Simulation summary

revPBE predicts that L12 Pd<sub>3</sub>Y has a magnetic moment of 0.00 μB/formula unit. r²SCAN predicts that orthorhombic Al<sub>4</sub>BeMg<sub>3</sub>Si<sub>4</sub>C<sub>9</sub> (Cmcm) has a magnetic moment per formula unit of 0.00 μB. r²SCAN gives hexagonal SnAuLa (P6<sub>3</sub>mc) a total magnetic moment of 0.00 μB/formula unit. r²SCAN gives cubic AgSc<sub>3</sub>O (Pm-3m) a total magnetic moment of 0.00 μB/formula unit. r²SCAN predicts that trigonal InAg<sub>2</sub>GdO<sub>4</sub> (P-3m1) has a magnetic moment per formula unit of 0.00 μB. r2SCANh predicts that cubic scandium(III) nitride has a total spin moment of 0.00 μB/formula unit. r2SCAN+rVV10 predicts that orthorhombic Ac<sub>3</sub>NaSe<sub>4</sub> (Cmmm) has a net magnetisation per formula unit of 0.00 μB. r²SCAN predicts that tetragonal Co<sub>2</sub>Fe<sub>3</sub> (I4/mmm) has a magnetic moment per formula unit of 12.34 μB. r²SCAN gives monoclinic InCu (C2/m) a net magnetic moment of 0.00 μB/formula unit. r²SCAN predicts that orthorhombic Ru<sub>2</sub>CoMn<sub>3</sub>As<sub>3</sub> (Amm2) has a net magnetisation per formula unit of 11.53 μB. r²SCAN gives orthorhombic Be<sub>2</sub>LiB<sub>4</sub> (Immm) a magnetic moment per formula unit of 0.00 μB. HSE06+D3 gives rhombohedral Bi<sub>2</sub>BaLi<sub>2</sub>K<sub>2</sub> (R-3m) a magnetic moment of 0.00 μB per formula unit. r2SCAN+rVV10 predicts that HfTaGe (I4/mmm) has a magnetic moment of 0.00 μB/formula unit. r²SCAN predicts that tetragonal RuCuSr<sub>2</sub>O<sub>6</sub> (I4/m) has a net moment per formula unit of 0.00 μB. revPBE gives hexagonal Co<sub>3</sub>LuB<sub>2</sub> (P6/mmm) a magnetic moment of 0.00 μB per formula unit. r2SCAN+rVV10 predicts that cubic SnSc<sub>4</sub>Sb<sub>3</sub> (Pm-3m) has a net moment per formula unit of 0.00 μB.